{"compound": "Ba2RhZn", "space_group": "No. 194", "method": "r²SCAN+rVV10", "field gradient Vzz (Zn) [×10²¹ V/m²]": 8.16, "field gradient's asymmetry (Zn)": 0.00, "quadrupole coupling size (Zn) [MHz]": 24.1, "highest NQR line (Zn) [MHz]": 7.23}
{"compound": "Cr2MoCo", "space_group": "No. 225", "method": "DFT-PBEsol", "remark": "doubtful", "density [g/cm³]": 8.845, "mean distance to the nearest neighbour [Å]": 2.508, "lattice constant a [Å]": 5.793, "mean distance from the Co site to its 8 nearest neighbours [Å]": 2.508}
{"compound": "LaPdHg", "space_group": "No. 189", "method": "DFT-r2SCAN", "colour CIELAB (L*)": 77, "colour CIELAB (a*)": 3, "colour CIELAB (b*)": 14, "colour CIELAB (C*)": 14}
{"compound": "Ba3LaInO6", "space_group": "No. 167", "method": "r²SCAN shifted to the HSE06 gap", "onset of direct absorption at 1 per μm [eV]": 4.80, "theoretical onset above band gap [eV]": 0.24, "onset of direct absorption at 10 per μm [eV]": 5.17, "direct absorption at 589 nm [per μm]": 0.00, "efficiency of an ideal solar cell 0.5 μm thick by direct absorption [%]": 0.0}
{"compound": "HfZrTa2Si2", "space_group": "No. 107", "method": "DFT-r2SCAN", "resistivity times mean free path along worst axis [×10⁻¹⁶ Ω m²]": 20.9}
{"compound": "Ag3Cl2F3", "space_group": "No. 8", "method": "DFT-HSE06", "sizes of the largest moments within atomic spheres (Ag) [μB]": 0.48, "sizes of the largest moments within atomic spheres (Cl) [μB]": 0.22, "sizes of the largest moments within atomic spheres (F) [μB]": 0.13}
{"compound": "MoPt3Te8", "space_group": "C2/m", "method": "SevenNet-0 (machine-learned potential)", "remark": "doubtful: it includes the strain energy of another functional's geometry", "formation energy [eV/atom]": -0.33}
{"compound": "Na2VPN4", "space_group": "No. 82", "method": "DFT-r2SCAN", "formation energy [eV/atom]": -0.85}
{"compound": "O3-NaRhO2", "space_group": "No. 166", "system": "sodium vacancy defect, in the growth that favours it most", "method": "r²SCAN with HSE06 band edges", "remark": "further charges may be stable", "formation energy with Fermi level at valence band top (charge -1) [eV]": 1.52}
{"compound": "stannite Cu2CdGeSe4", "space_group": "No. 121", "system": "(1 1 0) surface plane, CdGeSe2-terminated, with Se beneath, from the bulk band edges", "method": "DFT-r2SCAN", "surface ionization energy [eV]": 5.30}
{"compound": "ZrSnSeS3", "space_group": "No. 31", "method": "r²SCAN+rVV10", "energy above hull [meV/atom]": 79, "cohesive energy [eV/atom]": 4.62, "density [g/cm³]": 4.41, "formation energy with spin-orbit coupling [eV/atom]": -1.057}
{"compound": "MnRh2S4", "space_group": "Fd-3m", "method": "DFT-r2SCAN", "distance to the next valence band of its spin [eV]": 0.00}
{"compound": "Mg2TaPd9", "space_group": "No. 123", "method": "DFT-r2SCAN", "elastic constant (C11) [GPa]": 213, "elastic constant (C12) [GPa]": 149, "elastic constant (C13) [GPa]": 131, "elastic constant (C33) [GPa]": 199, "elastic constant (C44) [GPa]": 87.7, "elastic constant (C66) [GPa]": 95.1}
{"compound": "Bi4PdTe3", "space_group": "No. 160", "method": "r²SCAN+rVV10", "volume [Å³/atom]": 31.1}
{"compound": "PtIn2(111)/LiZnP(110)", "method": "r²SCAN+rVV10", "remark": "this method failed a lab check: work of separation", "work of separation [J/m²]": 1.01}
{"compound": "CaYAuSi3", "space_group": "No. 69", "method": "DFT-r2SCAN", "absorption of a small sphere in water (400 to 700 nm) [μm²/μm³]": 13, "absorption of a small sphere in water (700 to 1350 nm) [μm²/μm³]": 6.0}
{"compound": "TaCoB2", "space_group": "Pnma", "method": "Meep, on r²SCAN", "wire-grid extinction ratio at 248 nm [dB]": 36.2, "wire-grid transmittance at 248 nm [%]": 44}
{"compound": "LiSrZrAu", "space_group": "F-43m", "method": "SCAN+rVV10", "volume [Å³/atom]": 22.9}
{"compound": "AlAs0.5P0.25Sb0.25/MgS0.5625Se0.4375 interface on GaAs(110)", "method": "HSE06+SOC", "remark": "this method failed a lab check: barrier for electrons", "electron barrier from the first layer into the second [eV]": 0.318}
{"compound": "NiGeTe4", "space_group": "P2/m", "method": "r²SCAN+rVV10", "colour CIELAB (L*)": 76, "colour CIELAB (a*)": 3, "colour CIELAB (b*)": 4, "colour CIELAB (C*)": 5}
{"compound": "antifluorite Mg2Ge", "space_group": "No. 225", "system": "gallium-on-germanium substitution", "method": "DD-RSH-CAM", "transition level above valence band (0/-1) [eV]": 0.02, "transition level below conduction band (0/-1) [eV]": 0.46}
{"compound": "CsRbPdH4", "space_group": "No. 118", "method": "WC", "remark": "doubtful", "hole mass (harmonic mean over directions) [m_e]": 8.743}
{"compound": "C12H10N4O6", "space_group": "No. 15", "method": "DFT-HSE06", "theoretical least direct gap [eV]": 2.87, "theoretical band gap with spin-orbit coupling [eV]": 2.87}
{"compound": "Mg2Zn2TeS3", "space_group": "No. 8", "method": "DD-r²SCANH", "theoretical smallest direct gap [eV]": 3.054}